Zr3TiNi4In2Sb2 (space group C2) by HSE -> unit cell volume 441.7 Å³, number of formula units Z 2, volume per atom 18.41 Å³
CsBa2Ta3O8S2 (space group P4/mmm) by GGA-PBE -> unit cell volume 285.8 Å³, number of atoms in the cell 16, volume per atom 17.86 Å³
MgB2C6 (space group Cmce) by r²SCAN -> volume of the conventional unit cell 349.6 Å³, number of formula units Z 4, volume per atom 9.710 Å³
Be2ZrF8 (space group P-42m) by r²SCAN -> unit cell volume (11 atoms) 131.9 Å³
Zn2Ni3ScO8 (space group R-3m) by r²SCAN -> conventional cell volume (hexagonal axes, Z = 3) 429.7 Å³
B19 TiPt (space group Pmma) by EAM (force field) -> volume of the unit cell (Z = 2) 64.88 Å³
cubic niobium mononitride by r²SCAN -> conventional cell volume (Z = 4) 88.07 Å³
PbTa2O6 (space group Pnma) by r²SCAN -> unit-cell volume 483.1 Å³, number of atoms in the cell 36